orthorhombic Nb<sub>2</sub>SnO<sub>4</sub> (space group No. 51) | r²SCAN | density: 6.21 g/cm³ | energy above competing phases: 219 meV/atom | cohesive energy: 6.10 eV/atom | states at Fermi level: 0.17 per eV per atom
trigonal NpInPbBr<sub>6</sub> (space group No. 163) | r²SCAN+U | density: 4.85 g/cm³
cubic CuNiCa<sub>2</sub>H<sub>6</sub> (space group No. 225) | r²SCAN | density: 3.88 g/cm³ | energy above competing phases: 49 meV/atom | cohesive energy: 3.12 eV/atom | states at Fermi level: 0.13 per eV per atom
melt-quenched amorphous Si<sub>46</sub>Se<sub>54</sub> | r²SCAN+rVV10 (remark: a learned potential made the glass) | density: 3.22 g/cm³
amorphous W68Zr32 | r²SCAN (remark: a learned potential made the glass) | density: 13.8 g/cm³
trigonal Al<sub>4</sub>Fe<sub>3</sub>Mn<sub>2</sub> (space group No. 164) | PBEsol | density: 6.00 g/cm³ | energy above competing phases: 108 meV/atom | states at Fermi level: 0.73 per eV per atom
tetragonal Ti<sub>2</sub>CaO<sub>4</sub> (space group No. 88) | r²SCAN+U | density: 3.75 g/cm³ | energy above competing phases: 72 meV/atom
Ir2WO7 (space group Pmmm) | r²SCAN+rVV10 | density: 8.48 g/cm³ | energy above competing phases: 333 meV/atom | cohesive energy: 5.55 eV/atom | states at Fermi level: 0.29 per eV per atom
tetragonal Ni<sub>3</sub>PtFe<sub>2</sub>V<sub>2</sub> (space group No. 107) | PBEsol | density: 10.36 g/cm³ | mean distance to the nearest neighbour: 2.507 Å | lattice constant a: 3.573 Å | lattice constant c: 14.68 Å | mean distance from the V site to its 12 nearest neighbours: 2.564 Å
orthorhombic BiLa<sub>4</sub>Mg<sub>4</sub>P<sub>3</sub>O<sub>2</sub> (space group No. 38) | r²SCAN | density: 5.654 g/cm³ | mean distance to the nearest neighbour: 2.518 Å | lattice constant a: 6.056 Å | lattice constant b: 6.055 Å | lattice constant c: 15.81 Å | mean distance from the P site to its 9 nearest neighbours: 3.020 Å
AuPd (space group P-6m2) | r²SCAN | density: 15.46 g/cm³ | mean distance to the nearest neighbour: 2.832 Å | lattice constant a: 2.832 Å | lattice constant c: 4.692 Å | mean distance from the Au site to its 12 nearest neighbours: 2.846 Å
rhombohedral Co<sub>9</sub>Zr<sub>2</sub>Sc (space group No. 166) | r²SCAN | density: 7.85 g/cm³
orthorhombic Tm<sub>2</sub>GeTe<sub>4</sub> (space group No. 62) | r²SCAN+rVV10 | density: 6.85 g/cm³ | energy above competing phases: 99 meV/atom
tetragonal HfInSb (space group No. 129) | r²SCAN | density: 9.519 g/cm³ | mean distance to the nearest neighbour: 2.946 Å | lattice constant a: 4.534 Å | lattice constant c: 7.043 Å | mean distance from the In site to its 9 nearest neighbours: 3.124 Å
orthorhombic NbLa<sub>2</sub>O<sub>4</sub> (space group No. 40) | r²SCAN+rVV10 | density: 6.63 g/cm³ | energy above competing phases: 85 meV/atom | cohesive energy: 7.07 eV/atom
melt-quenched amorphous 53.5Al<sub>2</sub>O<sub>3</sub>-42.5HfO<sub>2</sub>-3.9La<sub>2</sub>O<sub>3</sub> (mol%) | r²SCAN+rVV10 (remark: a learned potential made the glass) | density: 5.487 g/cm³ | Young's modulus: 142.824 GPa | mean coordination of the cations: 5.213 | mean bond length: 1.964 Å | formation energy: -3.390 eV/atom
orthorhombic InAsO<sub>4</sub> (space group No. 20) | r²SCAN | density: 4.801 g/cm³ | mean distance to the nearest neighbour: 1.762 Å | lattice constant a: 5.942 Å | lattice constant c: 7.983 Å | mean distance from the In site to its 4 nearest neighbours: 2.081 Å
tetragonal CdPt<sub>4</sub>Fe (space group No. 123) | r²SCAN | density: 17.06 g/cm³ | energy above competing phases: 64 meV/atom | cohesive energy: 5.01 eV/atom | states at Fermi level: 0.53 per eV per atom
Ti2SiO6 (space group P222) | r²SCAN | density: 3.17 g/cm³ | energy above competing phases: 33 meV/atom | cohesive energy: 6.65 eV/atom
cubic MnTi<sub>3</sub> (space group No. 225) | r²SCAN | density: 4.99 g/cm³ | cohesive energy: 4.38 eV/atom | states at Fermi level: 0.932 per eV per atom
orthorhombic ScCoCu<sub>2</sub>O<sub>5</sub> (space group No. 33) | r²SCAN+U | density: 5.62 g/cm³ | energy above competing phases: 100 meV/atom
tetragonal TaTiC<sub>2</sub> (space group No. 141) | r²SCAN | density: 9.86 g/cm³ | energy above competing phases: -3 meV/atom | cohesive energy: 7.87 eV/atom | states at Fermi level: 0.27 per eV per atom
tetragonal Sn<sub>2</sub>ZnAgAs<sub>4</sub> (space group No. 82) | r²SCAN | density: 5.66 g/cm³ | energy above competing phases: 72 meV/atom | cohesive energy: 2.87 eV/atom | states at Fermi level: 0.41 per eV per atom
orthorhombic TiBaO<sub>3</sub> (space group No. 20) | r²SCAN | density: 5.81 g/cm³ [expt.: TiBaO3 (P4mm): density = 6.02 g/cm³ (300 K)]